Simulation summary

At the r2SCAN level, Zr3Cu4Si6 (I4/mmm) shows a Vzz at the Cu nucleus of -0.97 ×10²¹ V/m², an EFG asymmetry parameter η at the Cu site of 0.19, an abs(CQ) for Cu of 5.15 MHz and a highest nuclear quadrupole resonance frequency of copper of 2.59 MHz.
According to r2SCAN, SrAu10Al2 (#69) has a Vzz at the Sr nucleus of 3.76 ×10²¹ V/m², an EFG asymmetry parameter η at the Sr site of 0.08, an abs(CQ) for Sr of 27.8 MHz, a highest nuclear quadrupole resonance frequency of strontium of 4.62 MHz, a Vzz at the Al nucleus of 0.46 ×10²¹ V/m² and an EFG asymmetry parameter η at the Al site of 0.79.
According to r2SCAN+rVV10, CsTlAl2Cl8 (R-3) has a Vzz at the Cs nucleus of -4.70 ×10²¹ V/m², an EFG asymmetry parameter η at the Cs site of 0.00, an abs(CQ) for Cs of 0.390 MHz, a highest nuclear quadrupole resonance frequency of cesium of 0.084 MHz, a Vzz at the Tl nucleus of 0.86 ×10²¹ V/m² and an EFG asymmetry parameter η at the Tl site of 0.00.
At the r2SCAN level, KLi6TaO6 (#166) shows a Vzz at the O nucleus of 1.34 ×10²¹ V/m², an EFG asymmetry parameter η at the O site of 0.53, an abs(CQ) for O of 0.831 MHz and a highest nuclear quadrupole resonance frequency of oxygen of 0.237 MHz.
At the r2SCAN level, Y2CuSn3 (#69) shows a Vzz at the Cu nucleus of -0.88 ×10²¹ V/m², an EFG asymmetry parameter η at the Cu site of 0.58, an abs(CQ) for Cu of 4.68 MHz and a highest nuclear quadrupole resonance frequency of copper of 2.47 MHz.
According to r2SCAN, Y2HfPt3Si4 (#115) has a Vzz at the Y nucleus of 2.92 ×10²¹ V/m², an EFG asymmetry parameter η at the Y site of 0.84 and an EFG asymmetry parameter η at the Hf site of 0.00.
At the r2SCAN level, TlPdF6 (P-1) shows a Vzz at the Tl nucleus of -21.6 ×10²¹ V/m² and an EFG asymmetry parameter η at the Tl site of 0.12.
According to r2SCAN, Sr2CuZn5 (#63) has a Vzz at the Cu nucleus of 5.32 ×10²¹ V/m², an EFG asymmetry parameter η at the Cu site of 0.63, an abs(CQ) for Cu of 28.3 MHz and a highest nuclear quadrupole resonance frequency of copper of 15.0 MHz.
At the r2SCAN level, Ti2PbC (#194) shows a Vzz at the C nucleus of 0.15 ×10²¹ V/m² and an EFG asymmetry parameter η at the C site of 0.00.
At the r2SCAN level, Nb2PdPt3 (#25) shows a Vzz at the Pd nucleus of 3.78 ×10²¹ V/m², an EFG asymmetry parameter η at the Pd site of 0.20, an abs(CQ) for Pd of 60.4 MHz and a highest nuclear quadrupole resonance frequency of palladium of 18.0 MHz.
According to r2SCAN+rVV10, SrYb2SbBr3 (#123) has a Vzz at the Sr nucleus of -8.04 ×10²¹ V/m², an EFG asymmetry parameter η at the Sr site of 0.00, an abs(CQ) for Sr of 59.3 MHz, a highest nuclear quadrupole resonance frequency of strontium of 9.88 MHz, a Vzz at the Sb nucleus of -3.89 ×10²¹ V/m² and an EFG asymmetry parameter η at the Sb site of 0.00.
At the r2SCAN level, CaHgTi2O6 (C2/c) shows a Vzz at the Ca nucleus of 2.65 ×10²¹ V/m², an EFG asymmetry parameter η at the Ca site of 0.86, an abs(CQ) for Ca of 2.61 MHz, a highest nuclear quadrupole resonance frequency of calcium of 0.516 MHz, a Vzz at the Ti nucleus of -2.05 ×10²¹ V/m² and an EFG asymmetry parameter η at the Ti site of 0.75.
At the r2SCAN level, Mg5Rh2ZnIn2 (#127) shows a Vzz at the Rh nucleus of 2.51 ×10²¹ V/m², an EFG asymmetry parameter η at the Rh site of 0.46, a Vzz at the Zn nucleus of -4.33 ×10²¹ V/m², an EFG asymmetry parameter η at the Zn site of 0.00, an abs(CQ) for Zn of 12.8 MHz and a highest nuclear quadrupole resonance frequency of zinc of 3.83 MHz.
At the r2SCAN level, CuTi6N4 (#63) shows a Vzz at the Cu nucleus of -2.16 ×10²¹ V/m², an EFG asymmetry parameter η at the Cu site of 0.67, an abs(CQ) for Cu of 11.5 MHz and a highest nuclear quadrupole resonance frequency of copper of 6.17 MHz.
According to r2SCAN, Ti2Mn4Ge3C3 (#15) has a Vzz at the Ti nucleus of -0.87 ×10²¹ V/m², an EFG asymmetry parameter η at the Ti site of 0.76, an abs(CQ) for Ti of 5.21 MHz and a highest nuclear quadrupole resonance frequency of titanium of 1.05 MHz.
According to r2SCAN+U+rVV10, KAgMoCl6 (#163) has a Vzz at the K nucleus of -0.40 ×10²¹ V/m², an EFG asymmetry parameter η at the K site of 0.00, an abs(CQ) for K of 0.585 MHz, a highest nuclear quadrupole resonance frequency of potassium of 0.292 MHz, a Vzz at the Ag nucleus of 2.47 ×10²¹ V/m² and an EFG asymmetry parameter η at the Ag site of 0.00.
At the r2SCAN+U level, Rb2CeCuF8 (P-1) shows a Vzz at the Rb nucleus of 2.20 ×10²¹ V/m², an EFG asymmetry parameter η at the Rb site of 0.53, an abs(CQ) for Rb of 7.11 MHz, a highest nuclear quadrupole resonance frequency of rubidium of 3.71 MHz, a Vzz at the Cu nucleus of -14.9 ×10²¹ V/m² and an EFG asymmetry parameter η at the Cu site of 0.11.
According to r2SCAN, TlMnAs3S6 (P31c) has a Vzz at the As nucleus of -19.2 ×10²¹ V/m², an EFG asymmetry parameter η at the As site of 0.31, an abs(CQ) for As of 144 MHz and a highest nuclear quadrupole resonance frequency of arsenic of 73.3 MHz.
At the r2SCAN level, CoRh5Ir2 (#139) shows a Vzz at the Co nucleus of 4.21 ×10²¹ V/m², an EFG asymmetry parameter η at the Co site of 0.03, an abs(CQ) for Co of 42.8 MHz and a highest nuclear quadrupole resonance frequency of cobalt of 9.16 MHz.
According to r2SCAN, YFe2AsN (Cmcm) has a Vzz at the Y nucleus of 5.20 ×10²¹ V/m², an EFG asymmetry parameter η at the Y site of 0.29, a Vzz at the Fe nucleus of -1.21 ×10²¹ V/m², an EFG asymmetry parameter η at the Fe site of 0.38, a Vzz at the As nucleus of 0.14 ×10²¹ V/m² and an EFG asymmetry parameter η at the As site of 0.15.
At the r2SCAN level, YScFe4 (#216) shows a Vzz at the Y nucleus of 0.00 ×10²¹ V/m², a Vzz at the Sc nucleus of 0.00 ×10²¹ V/m², a Vzz at the Fe nucleus of -5.42 ×10²¹ V/m² and an EFG asymmetry parameter η at the Fe site of 0.00.
According to r2SCAN+U+rVV10, SnV3Br8 (#166) has a Vzz at the Sn nucleus of 2.53 ×10²¹ V/m², an EFG asymmetry parameter η at the Sn site of 0.00, a Vzz at the V nucleus of 0.83 ×10²¹ V/m², an EFG asymmetry parameter η at the V site of 0.56, an abs(CQ) for V of 1.05 MHz and a highest nuclear quadrupole resonance frequency of vanadium of 0.217 MHz.
According to r2SCAN, Pd4Cu3In2 (#12) has a Vzz at the In nucleus of 4.01 ×10²¹ V/m², an EFG asymmetry parameter η at the In site of 0.96, an abs(CQ) for In of 74.9 MHz and a highest nuclear quadrupole resonance frequency of indium of 11.5 MHz.
According to r2SCAN, MgAg5Au5 (#2) has a Vzz at the Mg nucleus of 0.82 ×10²¹ V/m², an EFG asymmetry parameter η at the Mg site of 0.74, an abs(CQ) for Mg of 3.93 MHz and a highest nuclear quadrupole resonance frequency of magnesium of 1.08 MHz.
According to r2SCAN+U, K2Co(HPO3)2·2H2O (#12) has a Vzz at the K nucleus of -2.50 ×10²¹ V/m², an EFG asymmetry parameter η at the K site of 0.95, an abs(CQ) for K of 3.65 MHz, a highest nuclear quadrupole resonance frequency of potassium of 2.08 MHz, a Vzz at the Co nucleus of 9.07 ×10²¹ V/m² and an EFG asymmetry parameter η at the Co site of 0.86.
According to r2SCAN, hexagonal gadox (#164) has a Vzz at the Gd nucleus of 1.44 ×10²¹ V/m², an EFG asymmetry parameter η at the Gd site of 0.01, an abs(CQ) for Gd of 44.3 MHz, a highest nuclear quadrupole resonance frequency of gadolinium of 22.1 MHz, a Vzz at the O nucleus of -1.41 ×10²¹ V/m² and an EFG asymmetry parameter η at the O site of 0.01.
At the r2SCAN level, AgAuZn14 (#38) shows a Vzz at the Ag nucleus of -3.74 ×10²¹ V/m² and an EFG asymmetry parameter η at the Ag site of 0.36.
At the r2SCAN level, Fr4RbHg3F12 (#229) shows a Vzz at the Fr nucleus of 10.4 ×10²¹ V/m², an EFG asymmetry parameter η at the Fr site of 0.00 and a Vzz at the Rb nucleus of 0.00 ×10²¹ V/m².
At the r2SCAN level, InGa3O6 (#8) shows a Vzz at the In nucleus of -3.29 ×10²¹ V/m², an EFG asymmetry parameter η at the In site of 0.06, an abs(CQ) for In of 61.3 MHz and a highest nuclear quadrupole resonance frequency of indium of 10.2 MHz.
At the r2SCAN+rVV10 level, C5H12CdCl3N (Cc) shows a Vzz at the N nucleus of 0.90 ×10²¹ V/m², an EFG asymmetry parameter η at the N site of 0.21, an abs(CQ) for N of 0.444 MHz, a highest nuclear quadrupole resonance frequency of nitrogen of 0.356 MHz, a Vzz at the Cd nucleus of -2.16 ×10²¹ V/m² and an EFG asymmetry parameter η at the Cd site of 0.51.
At the r2SCAN+U+rVV10 level, CsMnInCl4 (#11) shows a Vzz at the Cs nucleus of 3.22 ×10²¹ V/m², an EFG asymmetry parameter η at the Cs site of 0.59, an abs(CQ) for Cs of 0.267 MHz, a highest nuclear quadrupole resonance frequency of cesium of 0.055 MHz, a Vzz at the Mn nucleus of -1.36 ×10²¹ V/m² and an EFG asymmetry parameter η at the Mn site of 0.64.
At the r2SCAN level, Ir3CuGa4 (#139) shows a Vzz at the Cu nucleus of 4.15 ×10²¹ V/m², an EFG asymmetry parameter η at the Cu site of 0.00, an abs(CQ) for Cu of 22.1 MHz, a highest nuclear quadrupole resonance frequency of copper of 11.0 MHz, a Vzz at the Ga nucleus of 6.57 ×10²¹ V/m² and an EFG asymmetry parameter η at the Ga site of 0.21.